Simulation summary

| compound | symmetry | system | method | result |
|---|---|---|---|---|
| Zn3MgPb2S6 | Pm | keeping the Cd2MgZn3S6 lattice | r2SCAN | computed minimum vertical band gap 1.760 eV |
| Nb6Mn3O11 | P-3m1 | - | HSE06 | size of the largest magnetic moment inside any manganese atomic sphere 4.22 μ_B |
| diarsenic triselenide (As2Se3) | P-31c | - | r²SCAN+rVV10 | selenium electric field gradient (V_zz) -14.7 ×10²¹ V/m²; Se quadrupolar asymmetry parameter η_Q 0.93 |
| BiCo2Zr5 | I4/mcm | - | r2SCAN | Bi quadrupolar coupling constant C_Q (absolute value) 136 MHz; position of the highest-frequency peak in the bismuth NQR spectrum 22.7 MHz |